Computed values

Q: What does r²SCAN give for VRh4Pt4 (I4/mmm)?
A: The unscreened plasma frequency is 5.39 eV, the RMS Fermi velocity is 4.69 ×10⁵ m/s, the ρ0 × λ is 8.47 ×10⁻¹⁶ Ω m², the ωp,min is 5.27 eV, the ωp,max is 5.61 eV and the resistivity × MFP along the best axis is 7.77 ×10⁻¹⁶ Ω m².

Q: What does r2SCAN+U give for SrLaMnNbO6 (Pc)?
A: The max. atomic-sphere spin moment ms is 4.21 Bohr magnetons and the energy difference E_non-AM − EAM between the most stable non-altermagnetic and altermagnetic orders is -2.4 meV per magnetic atom.